Task: estimate the r²SCAN result for BiLa7 (Fm-3m).
Answer: R(450 nm) 60 %, R(550 nm) 70 %, R(633 nm) 69 % and R(650 nm) 69 %

Task: estimate the PBEsol result for neutral V_{Zr} (site 1 of 2) in ordered Zr0.75Ti0.25N (Cmmm) (supercell of 32 atoms).
Answer: density of electronic states g(E) within roughly 0.4 eV on either side of the Fermi level 0.325 states/eV per atom

Q: What does r²SCAN+rVV10 give for a (001) slab of CdAg2SiSe3S (Cm) (top layer a half layer of Ag, then 2 Se and, on the other side, top layer a half layer of Ag, then Se)?
A: The average surface energy is 0.39 J/m² and the mean surface stress (fxx + fyy)/2 (tension positive) is 0.0 N/m.

Task: estimate the r²SCAN result for CaAlSiO5H (P212121) (600 K).
Answer: phonon frequency below which 50% of the heat is carried 102 cm^-1 and phonon frequency below which 90% of the heat is carried 268 cm^-1

Task: estimate the r²SCAN result for a (101) slab of Al4Nb2Y (I4/mmm) (top layer 2 Al, then Nb).
Answer: E_vac − EF 4.50 eV

Task: estimate the r²SCAN + SOC result for NaMgSO4F (C2/c).
Answer: valence-band spin-splitting energy 0.00 meV, coefficient α of the SOC-induced valence-band spin splitting 0.00 eV Å, conduction-band spin splitting 0.00 meV and spin-splitting parameter α of the conduction band 0.00 eV Å

Task: estimate the r²SCAN+rVV10 result for RbFrTe2 (Pnma).
Answer: principal EFG component Vzz at the Fr site -6.17 ×10²¹ V/m², asymmetry parameter of the electric field gradient at Fr 0.05, principal EFG component Vzz at the Rb site -0.64 ×10²¹ V/m², asymmetry parameter of the electric field gradient at Rb 0.07, abs(CQ) for Rb 2.08 MHz and highest Rb NQR frequency 1.04 MHz

Q: What does r²SCAN+rVV10 give for MnY2Se4 (Fd-3m)?
A: The largest sphere-integrated spin magnetic moment is 4.34 μ_B.

Q: What does r²SCAN+rVV10 give for ottemannite Sn2S3 (Pnma)?
A: The enthalpy of formation is -0.52 eV/atom.
Experimentally, Sn2S3 (Pnma) has a formation enthalpy of -63 kcal/mol, or -0.546 eV/atom (298 K).

Task: estimate the PBEsol result for neutral V_{Ba} in SnCuBa (P63/mmc) (24-atom simulation cell, with respect to the elemental phases).
Answer: E_f 3.49 eV

Task: estimate the r²SCAN result for GaNiHo (Pnma).
Answer: principal EFG component Vzz at the Ni site 4.33 ×10²¹ V/m², asymmetry parameter of the electric field gradient at Ni 0.43, abs(CQ) for Ni 17.0 MHz, highest Ni NQR frequency 8.73 MHz, principal EFG component Vzz at the Ga site 5.78 ×10²¹ V/m² and asymmetry parameter of the electric field gradient at Ga 0.06

Task: estimate the SCAN result for Zr2PtCo3Si4 (P-4m2).
Answer: theoretical energy band gap 0.00 eV

Task: estimate the HSE06 result for O3-CoNaO2 (R-3m).
Answer: theoretical minimum vertical gap between the valence and conduction bands 4.21 eV and theoretical band gap with SOC 4.08 eV

Q: What does HSE06 give for GaHg2CuSeS3 (P1)?
A: The hole eff. mass (directional harmonic avg.) is 0.284 m_0.

Task: estimate the r²SCAN with HSE06 band edges result for Ni_{Sn} in ordered ZnSnAs0.5P1.5 (C2) (remark: further charges may be stable).
Answer: emission FWHM at room temperature for hole capture in charge state -2 0.21 eV

Task: estimate the r²SCAN result for GaIrHf (P-62m).
Answer: plasma energy ħω_p 1.80 eV, r.m.s. Fermi speed 2.58 ×10⁵ m/s, product of electrical resistivity ρ and carrier mean free path λ 43.4 ×10⁻¹⁶ Ω m², ωp,min 1.48 eV, maximum plasma frequency 1.94 eV and resistivity–mean free path product along the best axis 41.8 ×10⁻¹⁶ Ω m²

Q: What does r²SCAN+U give for V2LuCaO6 (P21)?
A: The elastic shear modulus is 100 GPa and the elastic modulus is 256 GPa.

Q: What does r²SCAN with HSE06 band edges give for Na_{Ta} in Ta3NaO8 (Ibam) (8j, frac. coords. 0.24 0.26 0)?
A: The number of unpaired electrons per defect of charge +3 is 1, the number of unpaired electrons per defect of charge +2 is 0.00, the number of unpaired electrons per defect of charge +1 is 1, the number of unpaired electrons per defect of charge 0 is 2 and the number of unpaired electrons per defect of charge -1 is 1.

Q: What does r²SCAN+rVV10 give for AuPdBa4 (C2/c)?
A: The volume magnetization μ0M is 0.016 T and the DOS spin polarization at EF is 3 %.

Task: estimate the r²SCAN result for YSGG (Ga3Sc2Y3O12) (600 K).
Answer: median group velocity of heat-carrying phonons 3.7 km/s

Task: estimate the r²SCAN+rVV10 result for ordered Rb0.5K0.5InTe2 (I422).
Answer: valence-band hole effective mass within the ab plane 0.64 m_0 and hole eff. mass (c direction) 1.1 m_0

Task: estimate the r²SCAN result for La2Pd2GeBi (P-6m2).
Answer: average QTAIM charge of La 1.62 e, average QTAIM charge of Pd -0.87 e, average QTAIM charge of Ge -0.88 e and average QTAIM charge of Bi -0.63 e

Task: estimate the HSE06 result for C12H11BrN2O (P-1).
Answer: theoretical minimum vertical gap between the valence and conduction bands 4.09 eV and theoretical band gap with SOC 4.03 eV

Q: What does r²SCAN+rVV10 give for TcBr4 (Pbca)?
A: The dE_g/dP is -85.7 meV/GPa, the theoretical V(dE_g/dV) is 1.30 eV, the theoretical dE_g^dir/d ln V is 1.30 eV, the d(log moment)/d(log volume) is 0.14 and the B is 15.2 GPa.

Task: estimate the r²SCAN result for Ni3Tl2S4 (Fmmm).
Answer: E_hull 0.0 meV per atom, atomisation energy per atom 3.81 eV/atom, ρ_calc 6.33 g cm⁻³ and E_form (SOC) -0.451 eV/atom

Task: estimate the r²SCAN result for Ti4MoRh3 (I4/mmm) (remark: metallic, and in good metals electrons carry most of the heat).
Answer: ratio of bulk modulus to shear modulus 2.59, compressional wave velocity 6.09 km/s, shear wave velocity 3.07 km/s, mean acoustic wave velocity 3.45 km/s, T_Debye 418 K and minimal lattice thermal conductivity (k_min) 1.1 W/mK

Task: estimate the r²SCAN result for Sr3PdIn3Ge2 (P-62m).
Answer: L* (CIELAB colour) 80, CIE a* 0.00, b* 10 and C* value in CIELAB color space 10

Task: estimate the PBEsol result for Fe2SrSe4 (I4/m) (+2.4% biaxial strain parallel to (001), zero out-of-plane strain).
Answer: density of electronic states g(E) within roughly 0.2 eV on either side of the Fermi level 0.707 states/eV per atom, spin polarization near the Fermi level -30.26 %, maximum spin magnetic moment on a single atom 0.574 μ_B, E(ε) − E(0) 6.223 meV per atom and average in-plane stress (tensile positive) 1.961 GPa

Q: What does PBEsol give for a (100) slab of Ni2PdCoFe2 (C2/m) (slab thickness = 11.3 Å)?
A: The E_vac − EF is 4.40 eV.

Q: What does r²SCAN give for PuLa2N4 (Pbam)?
A: The separation of the two highest valence bands in the VBM spin channel is 0.00 eV.

Q: What does r²SCAN+rVV10 with HSE06 band edges give for Cr_{Al} in Al2CaBa2As4 (C2/m)?
A: The charge-state transition level (1+/0) referenced to the VBM is 0.11 eV, the donor ionization energy (1+/0) is 0.73 eV, the acceptor ionization energy (0/1-) is 0.47 eV and the charge-state transition level (0/1-) under the CBM is 0.37 eV.

Q: What does r²SCAN+rVV10 with HSE06 band edges give for the LaOBr(001) (P4/nmm)/Ge(110) (Fd-3m) heterointerface, coincidence cell 3?
A: The hole barrier from LaOBr into Ge is -3.14 eV and the electron barrier from Ge into LaOBr is 1.21 eV.